First-principles data

Formula, Space group, Theory, Remark, Result
ScGeSe3, Cmc21, HSE06 with spin–orbit coupling, -, undoped carriers of each sign (300 K) 1.9e+21 per cm³; undoped carriers of each sign (600 K) 1.9e+21 per cm³; undoped carriers of each sign (900 K) 2e+21 per cm³
SnZnCuAgTe4, I-4, HSE06 with spin–orbit coupling, -, undoped carriers of each sign (300 K) 3.5e+16 per cm³; undoped carriers of each sign (600 K) 1.6e+18 per cm³; undoped carriers of each sign (900 K) 8e+18 per cm³
InAu2CuO6, C2/c, HSE06 with spin–orbit coupling, -, undoped carriers of each sign (900 K) 1.2e+16 per cm³
MgGa2SnAs4, I-42m, r²SCAN with spin–orbit coupling, "The undoped crystal's own electrons and holes change the coefficient by 10 μV/K or more up to 10¹⁸ per cm³ at 900 K, and the second set's often at heavier doping and lower temperature too. Those values hang on the gap, and on giving electrons and holes the same relaxation time. r2SCAN usually makes a gap too narrow. HSE06 gives these bands a gap of 1.10 eV", undoped carriers of each sign (600 K) 5.9e+15 per cm³; undoped carriers of each sign (900 K) 1.6e+17 per cm³
Ca6Ge2O, Fm-3m, r²SCAN with spin–orbit coupling, "The undoped crystal's own electrons and holes change the coefficient by 10 μV/K or more up to 10¹⁹ per cm³ at 600 K and up to 10²⁰ at 900 K, and the second set's often at heavier doping and lower temperature too. Those values, of which some even have their sign reversed, hang on the gap, and on giving electrons and holes the same relaxation time. r2SCAN usually makes a gap too narrow. HSE06 gives these bands a gap of 0.79 eV", undoped carriers of each sign (300 K) 1.4e+15 per cm³; undoped carriers of each sign (600 K) 8.4e+17 per cm³; undoped carriers of each sign (900 K) 9.2e+18 per cm³
CaCu2O4, I41/a, r²SCAN with spin–orbit coupling, "The undoped crystal's own electrons and holes change the coefficient by 10 μV/K or more up to 10¹⁸ per cm³ at 600 K and up to 10¹⁹ at 900 K, and the second set's often at heavier doping and lower temperature too. Those values, of which some even have their sign reversed, hang on the gap, and on giving electrons and holes the same relaxation time. r2SCAN usually makes a gap too narrow; The holes are so heavy that they may hop rather than move in bands, which the calculation assumes", undoped carriers of each sign (600 K) 1e+17 per cm³; undoped carriers of each sign (900 K) 4e+18 per cm³
Ca4Bi2O, I4/mmm, HSE06 with spin–orbit coupling, -, undoped carriers of each sign (600 K) 3.4e+15 per cm³; undoped carriers of each sign (900 K) 1.2e+17 per cm³
rhenium nitride tetrachloride (ReNCl4), I4, HSE06 with spin–orbit coupling, -, undoped carriers of each sign (900 K) 7.8e+15 per cm³
InAuS, P21/c, r²SCAN with spin–orbit coupling, "The undoped crystal's own electrons and holes change the coefficient by 10 μV/K or more up to 10¹⁸ per cm³ at 900 K, and the second set's often at heavier doping and lower temperature too. Those values hang on the gap, and on giving electrons and holes the same relaxation time. r2SCAN usually makes a gap too narrow. HSE06 gives these bands a gap of 1.37 eV", undoped carriers of each sign (600 K) 1.8e+15 per cm³; undoped carriers of each sign (900 K) 1.6e+17 per cm³
silver metaborate (AgBO2), I-42d, r²SCAN with spin–orbit coupling, -, undoped carriers of each sign (900 K) 9.3e+15 per cm³
kesterite ZnAg2SiSe4, -, r²SCAN with spin–orbit coupling, -, undoped carriers of each sign (900 K) 1.4e+16 per cm³
Cd2K2O3, P21/c, r²SCAN with spin–orbit coupling, "The undoped crystal's own electrons and holes change the coefficient by 10 μV/K or more up to 10¹⁸ per cm³ at 900 K, and the second set's often at heavier doping and lower temperature too. Those values hang on the gap, and on giving electrons and holes the same relaxation time. r2SCAN usually makes a gap too narrow. HSE06 gives these bands a gap of 1.93 eV", undoped carriers of each sign (600 K) 1.8e+15 per cm³; undoped carriers of each sign (900 K) 1.4e+17 per cm³
CuLa2SbS5, Ima2, r²SCAN with spin–orbit coupling, -, undoped carriers of each sign (900 K) 1.5e+16 per cm³
silver gallium telluride (AgGaTe2), P-4m2, r²SCAN with spin–orbit coupling, "The undoped crystal's own electrons and holes change the coefficient by 10 μV/K or more up to 10¹⁹ per cm³ at 300 K, up to 10¹⁹ at 600 K and up to 10²⁰ at 900 K, and the second set's often at heavier doping and lower temperature too. Those values, of which some even have their sign reversed, hang on the gap, and on giving electrons and holes the same relaxation time. r2SCAN usually makes a gap too narrow. HSE06 gives these bands a gap of 0.31 eV", undoped carriers of each sign (300 K) 8.5e+17 per cm³; undoped carriers of each sign (600 K) 6.9e+18 per cm³; undoped carriers of each sign (900 K) 2.1e+19 per cm³
NdPdBi, F-43m, r²SCAN with spin–orbit coupling, "The undoped crystal's own electrons and holes change the coefficient by 10 μV/K or more up to 10¹⁹ per cm³ at 300 K, up to 10¹⁹ at 600 K and up to 10²⁰ at 900 K, and the second set's often at heavier doping and lower temperature too. Those values, of which some even have their sign reversed, hang on the gap, and on giving electrons and holes the same relaxation time. In the DFT code and without spin-orbit coupling, HSE06 gives these bands a gap of 0.35 eV", undoped carriers of each sign (300 K) 2.4e+18 per cm³; undoped carriers of each sign (600 K) 1.9e+19 per cm³; undoped carriers of each sign (900 K) 4.9e+19 per cm³
PdErP, Pnma, HSE, -, undoped carriers of each sign (300 K) 1.2e+19 per cm³; undoped carriers of each sign (600 K) 3.4e+19 per cm³; undoped carriers of each sign (900 K) 6.3e+19 per cm³
ZnCdSe2, P3m1, HSE06 with spin–orbit coupling, -, undoped carriers of each sign (900 K) 7.6e+14 per cm³
CaYCuSe3, Cmcm, HSE06 with spin–orbit coupling, -, undoped carriers of each sign (900 K) 1.2e+15 per cm³
NiN2Se2, C2/m, r²SCAN with spin–orbit coupling, "The undoped crystal's own electrons and holes change the coefficient by 10 μV/K or more up to 10²⁰ per cm³ at 300 K, up to 10²⁰ at 600 K and up to 10²⁰ at 900 K, and the second set's often at heavier doping and lower temperature too. Those values, of which some even have their sign reversed, hang on the gap, and on giving electrons and holes the same relaxation time. r2SCAN usually makes a gap too narrow. HSE06 gives these bands a gap of 0.30 eV", undoped carriers of each sign (300 K) 3.6e+19 per cm³; undoped carriers of each sign (600 K) 1.2e+20 per cm³; undoped carriers of each sign (900 K) 2.3e+20 per cm³
CdZn3O4, P3m1, r²SCAN with spin–orbit coupling, "The undoped crystal's own electrons and holes change the coefficient by 10 μV/K or more up to 10¹⁸ per cm³ at 600 K and up to 10¹⁹ at 900 K, and the second set's often at heavier doping and lower temperature too. Those values, of which some even have their sign reversed, hang on the gap, and on giving electrons and holes the same relaxation time. r2SCAN usually makes a gap too narrow. HSE06 gives these bands a gap of 1.70 eV", undoped carriers of each sign (600 K) 1.7e+17 per cm³; undoped carriers of each sign (900 K) 2.1e+18 per cm³
CdCu2SiTe2S2, C2, HSE06 with spin–orbit coupling, -, undoped carriers of each sign (900 K) 1.7e+15 per cm³
hexagonal diamond Si, P63/mmc, HSE06 with spin–orbit coupling, -, undoped carriers of each sign (600 K) 4.6e+15 per cm³; undoped carriers of each sign (900 K) 2.1e+17 per cm³
As2TeSe2, R3m, r²SCAN with spin–orbit coupling, "The undoped crystal's own electrons and holes change the coefficient by 10 μV/K or more up to 10¹⁸ per cm³ at 600 K and up to 10¹⁹ at 900 K, and the second set's often at heavier doping and lower temperature too. Those values, of which some even have their sign reversed, hang on the gap, and on giving electrons and holes the same relaxation time. r2SCAN usually makes a gap too narrow. HSE06 gives these bands a gap of 0.69 eV", undoped carriers of each sign (300 K) 7.5e+14 per cm³; undoped carriers of each sign (600 K) 4.2e+17 per cm³; undoped carriers of each sign (900 K) 5.2e+18 per cm³
BaMoON2, C2221, r²SCAN with spin–orbit coupling, "The undoped crystal's own electrons and holes change the coefficient by 10 μV/K or more up to 10¹⁸ per cm³ at 900 K, and the second set's often at heavier doping and lower temperature too. Those values hang on the gap, and on giving electrons and holes the same relaxation time. r2SCAN usually makes a gap too narrow. HSE06 gives these bands a gap of 1.85 eV", undoped carriers of each sign (600 K) 1.7e+15 per cm³; undoped carriers of each sign (900 K) 2e+17 per cm³
beta-gold monoselenide, -, HSE06 with spin–orbit coupling, -, undoped carriers of each sign (300 K) 7.3e+17 per cm³; undoped carriers of each sign (600 K) 9.3e+18 per cm³; undoped carriers of each sign (900 K) 2.9e+19 per cm³
Sr2CdAs2, Cmc21, HSE06 with spin–orbit coupling, -, undoped carriers of each sign (600 K) 1.2e+14 per cm³; undoped carriers of each sign (900 K) 1.2e+16 per cm³
trizinc diantimonide (Zn3Sb2), C2/m, HSE06 with spin–orbit coupling, -, undoped carriers of each sign (300 K) 3.7e+18 per cm³; undoped carriers of each sign (600 K) 1.1e+19 per cm³; undoped carriers of each sign (900 K) 2.1e+19 per cm³
SnCdAg2S4, Pm, HSE06 with spin–orbit coupling, -, undoped carriers of each sign (300 K) 2e+15 per cm³; undoped carriers of each sign (600 K) 4e+17 per cm³; undoped carriers of each sign (900 K) 3.3e+18 per cm³
AlZnSbTe, R3m, r²SCAN with spin–orbit coupling, -, undoped carriers of each sign (900 K) 3.8e+15 per cm³
Ga4GeSb2Se, I-42m, r²SCAN with spin–orbit coupling, "The undoped crystal's own electrons and holes change the coefficient by 10 μV/K or more up to 10¹⁹ per cm³ at 600 K and up to 10¹⁹ at 900 K, and the second set's often at heavier doping and lower temperature too. Those values, of which some even have their sign reversed, hang on the gap, and on giving electrons and holes the same relaxation time. r2SCAN usually makes a gap too narrow. HSE06 gives these bands a gap of 0.58 eV", undoped carriers of each sign (300 K) 2.3e+16 per cm³; undoped carriers of each sign (600 K) 1.1e+18 per cm³; undoped carriers of each sign (900 K) 5.7e+18 per cm³
orthorhombic PdSe2, Pbca, HSE06 with spin–orbit coupling, -, undoped carriers of each sign (300 K) 4.9e+14 per cm³; undoped carriers of each sign (600 K) 3.3e+17 per cm³; undoped carriers of each sign (900 K) 3.8e+18 per cm³
CuCd2InS4, I-42m, r²SCAN with spin–orbit coupling, "The undoped crystal's own electrons and holes change the coefficient by 10 μV/K or more up to 10¹⁸ per cm³ at 600 K and up to 10¹⁹ at 900 K, and the second set's often at heavier doping and lower temperature too. Those values, of which some even have their sign reversed, hang on the gap, and on giving electrons and holes the same relaxation time. r2SCAN usually makes a gap too narrow. HSE06 gives these bands a gap of 1.47 eV", undoped carriers of each sign (600 K) 9.4e+16 per cm³; undoped carriers of each sign (900 K) 1.4e+18 per cm³